In4Se3S2 (C2/m, no. 12) | r2SCAN+rVV10 | unit cell volume 438.1 Å³ | number of atoms in the cell 18
Cu4STe3 (P4mm) | r2SCAN+rVV10 | volume of the conventional unit cell 168.1 Å³ | number of formula units Z 1
VCuO2 (C2/m, no. 12) | r2SCAN+U | unit cell volume (8 atoms) 90.48 Å³ | volume per atom 11.31 Å³
3C-silicon carbide (F-43m, no. 216) | PBEsol | volume of the unit cell 82.83 Å³ | number of atoms in the cell 8
BaSn2Ge2 (I4/mmm) | PET-OMat-S (machine-learned potential) | unit cell volume 294.9 Å³ | number of atoms in the cell 10
PdNa2C2 (P-3m1, no. 164) | vdW-DF-cx | conventional cell volume 91.15 Å³ | number of formula units Z 1
TlIrMnTa (F-43m, no. 216) | r2SCAN+rVV10 | unit cell volume (Z = 4) 251.1 Å³ | volume per atom 15.69 Å³
KGe2SbTe4 (R-3m, no. 166) | r2SCAN+rVV10 | volume of the unit cell (hexagonal axes, Z = 3) 735.1 Å³ | volume per atom 30.63 Å³